Sr2Rh4InAs3 (space group P-4m2, #115) by r²SCAN → Rh 4d orbital occupancy per atom 8.5, EF-referenced center of mass of the occupied Rh 4d partial DOS -2.61 eV, In 5s orbital occupancy per atom 1.2, EF-referenced center of mass of the occupied In 5s partial DOS -6.11 eV, In 5p orbital occupancy per atom 2.0, As 4s orbital occupancy per atom 1.6
Tb3ONSe2 (space group C2/m) by r²SCAN → Tb 5d orbital occupancy per atom 1.6, occupied Tb 5d band center relative to the valence band maximum -2.43 eV, O 2p orbital occupancy per atom 4.9, occupied O 2p band center relative to the valence band maximum -3.05 eV, N 2p orbital occupancy per atom 4.1, occupied N 2p band center relative to the valence band maximum -1.13 eV
BaMg3GeN4 (space group Cm, #8) by r²SCAN → Ba 5p orbital occupancy per atom 5.9, occupied Ba 5p band center relative to the valence band maximum -11.93 eV, Ge 4s orbital occupancy per atom 1.0, occupied Ge 4s band center relative to the valence band maximum -10.24 eV, Ge 4p orbital occupancy per atom 1.3, occupied Ge 4p band center relative to the valence band maximum -3.81 eV
Ce3Co11B4 (space group P6/mmm) by r²SCAN → B 2p orbital occupancy per atom 2.6, EF-referenced center of mass of the occupied B 2p partial DOS -4.06 eV
Na2CrCl4 (space group P21/c, #14) by r²SCAN+U → Cr 3d orbital occupancy per atom 4.6, occupied Cr 3d band center relative to the valence band maximum -1.75 eV, Cl 3p orbital occupancy per atom 5.6, occupied Cl 3p band center relative to the valence band maximum -3.55 eV
Au2S (space group Pn-3m, #224) by r²SCAN → Au 5d orbital occupancy per atom 9.6, occupied Au 5d band center relative to the valence band maximum -2.55 eV, S 3p orbital occupancy per atom 4.6, occupied S 3p band center relative to the valence band maximum -4.05 eV
Hf4ZnSnC2 (space group P-6m2, #187) by r²SCAN → Hf 5d orbital occupancy per atom 3.0, EF-referenced center of mass of the occupied Hf 5d partial DOS -2.78 eV, Zn 3d orbital occupancy per atom 9.9, EF-referenced center of mass of the occupied Zn 3d partial DOS -6.76 eV, Sn 5s orbital occupancy per atom 1.4, EF-referenced center of mass of the occupied Sn 5s partial DOS -7.78 eV
Ca6As2NS (space group P21/c, #14) by r²SCAN → S 3p orbital occupancy per atom 5.4, EF-referenced center of mass of the occupied S 3p partial DOS -4.65 eV
Sc4GaAsTe2 (space group P2/m) by r²SCAN → Te 5p orbital occupancy per atom 4.7, EF-referenced center of mass of the occupied Te 5p partial DOS -3.70 eV
MnCo2 (space group P-3m1, #164) by r²SCAN → Mn 3d orbital occupancy per atom 5.8, EF-referenced center of mass of the occupied Mn 3d partial DOS -2.27 eV, Co 3d orbital occupancy per atom 7.7, EF-referenced center of mass of the occupied Co 3d partial DOS -2.89 eV
Y5Sn3 (space group P63/mcm, #193) by r²SCAN → Y 4d orbital occupancy per atom 2.0, EF-referenced center of mass of the occupied Y 4d partial DOS -1.67 eV, Sn 5s orbital occupancy per atom 1.3, EF-referenced center of mass of the occupied Sn 5s partial DOS -7.50 eV, Sn 5p orbital occupancy per atom 3.2, EF-referenced center of mass of the occupied Sn 5p partial DOS -2.13 eV
tetragonal Fe2B (space group I4/mcm, #140) by r²SCAN → Fe 3d orbital occupancy per atom 6.7, EF-referenced center of mass of the occupied Fe 3d partial DOS -2.95 eV, B 2p orbital occupancy per atom 2.8, EF-referenced center of mass of the occupied B 2p partial DOS -5.07 eV
Y7Ir2S2 (space group Imm2, #44) by r²SCAN → Y 4d orbital occupancy per atom 2.0, EF-referenced center of mass of the occupied Y 4d partial DOS -2.13 eV, Ir 5d orbital occupancy per atom 8.1, EF-referenced center of mass of the occupied Ir 5d partial DOS -2.74 eV, S 3p orbital occupancy per atom 4.7, EF-referenced center of mass of the occupied S 3p partial DOS -4.85 eV
C4H6N6O5 (space group P21, #4) by r²SCAN+rVV10 → C 2p orbital occupancy per atom 2.4, occupied C 2p band center relative to the valence band maximum -5.63 eV, H 1s orbital occupancy per atom 0.6, occupied H 1s band center relative to the valence band maximum -5.46 eV, O 2p orbital occupancy per atom 4.4, occupied O 2p band center relative to the valence band maximum -3.25 eV
La2Pd2SnP (space group P-6m2) by r²SCAN → Sn 5s orbital occupancy per atom 1.3, EF-referenced center of mass of the occupied Sn 5s partial DOS -7.40 eV, Sn 5p orbital occupancy per atom 3.0, EF-referenced center of mass of the occupied Sn 5p partial DOS -1.90 eV, P 3p orbital occupancy per atom 3.8, EF-referenced center of mass of the occupied P 3p partial DOS -2.94 eV
TiV5Au2 (space group P-4m2) by r²SCAN → Ti 3d orbital occupancy per atom 3.0, EF-referenced center of mass of the occupied Ti 3d partial DOS -1.67 eV, V 3d orbital occupancy per atom 4.0, EF-referenced center of mass of the occupied V 3d partial DOS -1.42 eV, Au 5d orbital occupancy per atom 9.4, EF-referenced center of mass of the occupied Au 5d partial DOS -5.86 eV